{"compound": "Nb2AuAl intermetallic", "space_group": "I4/mmm", "method": "PET-MAD-S 1.6 (machine-learned potential)", "unit cell volume (8 atoms) [Å³]": 133.8}
{"compound": "AgCu5Sn2", "space_group": "Amm2", "method": "SevenNet-l3i5 (machine-learned potential)", "unit-cell volume [Å³]": 245.5, "number of formula units Z": 2}
{"compound": "wurtzite-stannite copper magnesium tin sulfide", "method": "r²SCAN", "cell volume [Å³]": 330.1, "number of formula units Z": 2}
{"compound": "ZnSiPSb", "space_group": "I212121", "method": "mBEEF", "unit cell volume [Å³]": 367.2, "number of formula units Z": 4}
{"compound": "mercury(II) sulfate (HgSO4)", "space_group": "Pmn21", "method": "SCAN", "unit cell volume [Å³]": 153.5, "number of formula units Z": 2}
{"compound": "potassium indium bromide KIn3Br4", "space_group": "Cmmm", "method": "r²SCAN", "unit-cell volume (16 atoms) [Å³]": 583.0}
{"compound": "CaMgAg2Bi2", "space_group": "P21/m", "method": "r2SCAN+rVV10", "unit-cell volume (Z = 2) [Å³]": 298.2}
{"compound": "TaSn2Pb4AsO13", "space_group": "P21", "method": "r²SCAN", "unit cell volume [Å³]": 575.4, "number of atoms in the cell": 42}
{"compound": "Ti6CN2", "space_group": "P42/mnm", "method": "PET-MAD-S 1.6 (machine-learned potential)", "cell volume V [Å³]": 226.1, "number of formula units Z": 2}
{"compound": "C10H10Cl10Cu3N2", "space_group": "P-1", "method": "r2SCAN+rVV10", "unit-cell volume [Å³]": 503.7, "number of formula units Z": 1}
{"compound": "Ti4Ni9Pd3 intermetallic", "space_group": "Amm2", "method": "r²SCAN", "unit cell volume (Z = 2) [Å³]": 393.0}
{"compound": "gadolinium neptunium oxide Gd2NpO6", "space_group": "Immm", "method": "r2SCAN+U", "unit-cell volume (Z = 2) [Å³]": 232.0}